{"compound": "SiO2: α-quartz with 1 F, 2 Ge and 2 O added, and 2 Si removed, in charge state −1, structure 9e20cc", "method": "r2SCAN", "energy change from the start [eV]": -1.95}
{"compound": "Si: silicon with 1 B and 1 Si added, structure 70493e", "method": "PBEsol", "energy change from the start [eV]": -0.24}
{"compound": "SiC: 4H-SiC with 1 Al and 2 C added, and 2 Si removed, in charge state −1, structure e77e00", "method": "PBEsol", "energy change from the start [eV]": -4.39}
{"compound": "GaN: GaN with 1 C, 1 Mg and 1 H added, and 1 Ga and 1 N removed, in charge state −1, structure d3a452", "method": "PBEsol", "energy change from the start [eV]": -1.58}
{"compound": "MgO: MgO with 1 B and 1 N added, and 2 Mg and 1 O removed, in charge state −2, structure a31b03", "method": "r2SCAN", "energy change from the start [eV]": -0.91}
{"compound": "HfO2: polar orthorhombic HfO2 with 2 La and 2 H added, and 2 Hf and 1 O removed, in charge state −2, structure 48ec33", "method": "PBEsol", "energy change from the start [eV]": -0.24}
{"compound": "Ru: the Ru(0001) surface with 1 N, 1 O, 1 Ru and 1 H added, structure 6d55f4", "method": "PBEsol", "energy change from the start [eV]": 0.22}